ordered ZnGeAs₀.₅P₁.₅ (C2) was studied in r²SCAN + spin-orbit coupling, where its ratio of electrical conductivity to relaxation time at 900 K without doping equals 0.0037 ×10¹⁸ per Ω m s.
antiperovskite Sr₃SnO was studied in HSE06 + spin-orbit coupling, where its ratio of electrical conductivity to relaxation time at room temperature without doping equals 0.91 ×10¹⁸ per Ω m s, its ratio of electrical conductivity to relaxation time at 600 K without doping equals 2.2 ×10¹⁸ per Ω m s and its ratio of electrical conductivity to relaxation time at 900 K without doping equals 4.0 ×10¹⁸ per Ω m s.
Within r²SCAN + spin-orbit coupling, AgIn₂PSe₂ (I4̄m2) (remark: The undoped crystal's own electrons and holes change the coefficient by 10 μV/K or more up to 10¹⁹ per cm³ at 600 K and up to 10¹⁹ at 900 K, and the second set's often at heavier doping and lower temperature too. Those values, of which some even have their sign reversed, hang on the gap, and on giving electrons and holes the same relaxation time. r2SCAN usually makes a gap too narrow. HSE06 gives these bands a gap of 0.81 eV) is found to have an intrinsic electrical conductivity in the a direction divided by the relaxation time at room temperature of 0.0022 ×10¹⁸ per Ω m s, an intrinsic electrical conductivity in the a direction divided by the relaxation time at 600 K of 0.17 ×10¹⁸ per Ω m s, an intrinsic electrical conductivity in the a direction divided by the relaxation time at 900 K of 0.88 ×10¹⁸ per Ω m s, a σ_c/τ (undoped, 300 K) of 0.0016 ×10¹⁸ per Ω m s, a σ_c/τ (undoped, 600 K) of 0.13 ×10¹⁸ per Ω m s and a σ_c/τ (undoped, 900 K) of 0.66 ×10¹⁸ per Ω m s.
Within HSE06 + spin-orbit coupling, In3AlF6 (Fmmm) is found to have an intrinsic electrical conductivity in the a direction divided by the relaxation time at 900 K of 0.00079 ×10¹⁸ per Ω m s, an intrinsic b-axis conductivity normalised by the relaxation time τ at 900 K of 0.00013 ×10¹⁸ per Ω m s and a σ_c/τ (undoped, 900 K) of 6e-05 ×10¹⁸ per Ω m s.
Within HSE06 + spin-orbit coupling, BaAlGeF (P4/nmm) is found to have a ratio of electrical conductivity to relaxation time at room temperature without doping of 38 ×10¹⁸ per Ω m s, a ratio of electrical conductivity to relaxation time at 600 K without doping of 44 ×10¹⁸ per Ω m s and a ratio of electrical conductivity to relaxation time at 900 K without doping of 48 ×10¹⁸ per Ω m s.
Within r²SCAN + spin-orbit coupling, ThGa₂ (P6/mmm) (remark: The undoped crystal's own electrons and holes change the coefficient by 10 μV/K or more up to 10²¹ per cm³ at 300 K, up to 10²¹ at 600 K and up to 10²¹ at 900 K, and the second set's often at heavier doping and lower temperature too. Those values, of which some even have their sign reversed, hang on the overlap, and on giving electrons and holes the same relaxation time. r2SCAN can close a real gap) is found to have an intrinsic electrical conductivity in the a direction divided by the relaxation time at room temperature of 150 ×10¹⁸ per Ω m s, an intrinsic electrical conductivity in the a direction divided by the relaxation time at 600 K of 160 ×10¹⁸ per Ω m s, an intrinsic electrical conductivity in the a direction divided by the relaxation time at 900 K of 160 ×10¹⁸ per Ω m s, a σ_c/τ (undoped, 300 K) of 110 ×10¹⁸ per Ω m s, a σ_c/τ (undoped, 600 K) of 110 ×10¹⁸ per Ω m s and a σ_c/τ (undoped, 900 K) of 120 ×10¹⁸ per Ω m s.
Within r²SCAN + spin-orbit coupling, neodymium oxytelluride (I4/mmm) is found to have an intrinsic electrical conductivity in the a direction divided by the relaxation time at 900 K of 0.00032 ×10¹⁸ per Ω m s and a σ_c/τ (undoped, 900 K) of 3.2e-05 ×10¹⁸ per Ω m s.
SiAs₄Se₈ (F4̄3m) was studied in r²SCAN + spin-orbit coupling (remark: The undoped crystal's own electrons and holes change the coefficient by 10 μV/K or more up to 10¹⁸ per cm³ at 600 K and up to 10¹⁹ at 900 K, and the second set's often at heavier doping and lower temperature too. Those values, of which some even have their sign reversed, hang on the gap, and on giving electrons and holes the same relaxation time. r2SCAN usually makes a gap too narrow. HSE06 gives these bands a gap of 0.98 eV), where its ratio of electrical conductivity to relaxation time at 600 K without doping equals 0.019 ×10¹⁸ per Ω m s and its ratio of electrical conductivity to relaxation time at 900 K without doping equals 0.30 ×10¹⁸ per Ω m s.
Within r²SCAN + spin-orbit coupling, Ca2MgAs2 (Cmc21) is found to have an intrinsic electrical conductivity in the a direction divided by the relaxation time at 900 K of 0.00078 ×10¹⁸ per Ω m s, an intrinsic b-axis conductivity normalised by the relaxation time τ at 900 K of 0.00023 ×10¹⁸ per Ω m s and a σ_c/τ (undoped, 900 K) of 0.00026 ×10¹⁸ per Ω m s.
YNiSb (F-43m) was studied in r²SCAN + spin-orbit coupling (remark: The undoped crystal's own electrons and holes change the coefficient by 10 μV/K or more up to 10¹⁹ per cm³ at 600 K and up to 10²⁰ at 900 K, and the second set's often at heavier doping and lower temperature too. Those values hang on the gap, and on giving electrons and holes the same relaxation time. HSE06 gives these bands a gap of 0.39 eV), where its ratio of electrical conductivity to relaxation time at room temperature without doping equals 0.0042 ×10¹⁸ per Ω m s, its ratio of electrical conductivity to relaxation time at 600 K without doping equals 0.38 ×10¹⁸ per Ω m s and its ratio of electrical conductivity to relaxation time at 900 K without doping equals 2.1 ×10¹⁸ per Ω m s.
Within HSE06 + spin-orbit coupling, CuNb₃O₈ (P2₁/c) is found to have a ratio of electrical conductivity to relaxation time at 900 K without doping of 0.00012 ×10¹⁸ per Ω m s.
Within r²SCAN + spin-orbit coupling, thallium indium sulfide (R3̄m) (remark: The undoped crystal's own electrons and holes change the coefficient by 10 μV/K or more up to 10¹⁸ per cm³ at 900 K, and the second set's often at heavier doping and lower temperature too. Those values hang on the gap, and on giving electrons and holes the same relaxation time. r2SCAN usually makes a gap too narrow. HSE06 gives these bands a gap of 1.21 eV) is found to have a ratio of electrical conductivity to relaxation time at 600 K without doping of 0.0015 ×10¹⁸ per Ω m s and a ratio of electrical conductivity to relaxation time at 900 K without doping of 0.049 ×10¹⁸ per Ω m s.
Within r²SCAN + spin-orbit coupling, LaAuO (P4/nmm) (remark: The undoped crystal's own electrons and holes change the coefficient by 10 μV/K or more up to 10¹⁹ per cm³ at 600 K and up to 10²⁰ at 900 K, and the second set's often at heavier doping and lower temperature too. Those values, of which some even have their sign reversed, hang on the gap, and on giving electrons and holes the same relaxation time. r2SCAN usually makes a gap too narrow. HSE06 gives these bands a gap of 0.34 eV) is found to have a ratio of electrical conductivity to relaxation time at room temperature without doping of 0.00098 ×10¹⁸ per Ω m s, a ratio of electrical conductivity to relaxation time at 600 K without doping of 0.18 ×10¹⁸ per Ω m s and a ratio of electrical conductivity to relaxation time at 900 K without doping of 1.3 ×10¹⁸ per Ω m s.
Tl2O (R-3m) was studied in r²SCAN + spin-orbit coupling (remark: The undoped crystal's own electrons and holes change the coefficient by 10 μV/K or more up to 10¹⁸ per cm³ at 600 K and up to 10¹⁹ at 900 K, and the second set's often at heavier doping and lower temperature too. Those values, of which some even have their sign reversed, hang on the gap, and on giving electrons and holes the same relaxation time. r2SCAN usually makes a gap too narrow. HSE06 gives these bands a gap of 0.89 eV), where its intrinsic electrical conductivity in the a direction divided by the relaxation time at 600 K equals 0.035 ×10¹⁸ per Ω m s, its intrinsic electrical conductivity in the a direction divided by the relaxation time at 900 K equals 0.59 ×10¹⁸ per Ω m s, its σ_c/τ (undoped, 600 K) equals 0.026 ×10¹⁸ per Ω m s and its σ_c/τ (undoped, 900 K) equals 0.44 ×10¹⁸ per Ω m s.
Within r²SCAN + spin-orbit coupling, Cd₃BeO₄ (Pmn2₁) (remark: The undoped crystal's own electrons and holes change the coefficient by 10 μV/K or more up to 10¹⁹ per cm³ at 900 K, and the second set's often at heavier doping and lower temperature too. Those values, of which some even have their sign reversed, hang on the gap, and on giving electrons and holes the same relaxation time. r2SCAN usually makes a gap too narrow. HSE06 gives these bands a gap of 1.84 eV) is found to have a ratio of electrical conductivity to relaxation time at 600 K without doping of 0.0015 ×10¹⁸ per Ω m s and a ratio of electrical conductivity to relaxation time at 900 K without doping of 0.051 ×10¹⁸ per Ω m s.
Within r²SCAN + spin-orbit coupling, BaAl₂Si₂ (Cmcm) (remark: The undoped crystal's own electrons and holes change the coefficient by 10 μV/K or more up to 10²¹ per cm³ at 300 K, up to 10²¹ at 600 K and up to 10²¹ at 900 K, and the second set's often at heavier doping and lower temperature too. Those values, of which some even have their sign reversed, hang on the overlap, and on giving electrons and holes the same relaxation time. r2SCAN can close a real gap) is found to have a σ_c/τ (undoped, 300 K) of 60 ×10¹⁸ per Ω m s, a σ_c/τ (undoped, 600 K) of 60 ×10¹⁸ per Ω m s and a σ_c/τ (undoped, 900 K) of 61 ×10¹⁸ per Ω m s.